DFT results

r2SCAN run on rock-salt BaO (Fm-3m), (100) surface finished: surface ionization energy (IE) calculated with a semilocal XC functional = 3.12 eV, surface electron affinity at the semilocal level = 0.74 eV [lab value: BaO (Fm-3m): surface ionisation energy = 5 eV (photoemission threshold), surface electron affinity = 1.3 eV]
r2SCAN run on Ca2SnO4 (Pbam), (111) surface finished: surface ionization energy (IE) calculated with a semilocal XC functional = 5.54 eV, surface electron affinity at the semilocal level = 2.02 eV
r²SCAN+rVV10 run on triclinic ZrWO₄ (#2), (11̄1) facet, against: TiO2 finished: surface ionization energy (IE) calculated with a semilocal XC functional = 4.85 eV, surface electron affinity at the semilocal level = 4.08 eV
r2SCAN run on BaZn2O3 (Cmc21), (010) surface (remark: about 1.4 eV less on a face of like energy) finished: surface ionization energy (IE) calculated with a semilocal XC functional = 4.81 eV, surface electron affinity at the semilocal level = 2.45 eV
r2SCAN run on cubic double perovskite Ba₂ScTaO₆, (100) facet, atoms: as cut (remark: from the mean of two faces 2.3 eV apart) finished: surface ionization energy (IE) calculated with a semilocal XC functional = 4.66 eV, surface electron affinity at the semilocal level = 1.04 eV